First-principles data

Within DFT-r2SCAN, trigonal BaGaGeH in P3m1 (remark: without LO-TO splitting) is found to have a highest Γ-point phonon frequency of 1206 1/cm.

Within DFT-r2SCAN, monoclinic Ga(SO<sub>4</sub>)F in C2/c (remark: without LO-TO splitting) is found to have a highest Γ-point phonon frequency of 1209 1/cm.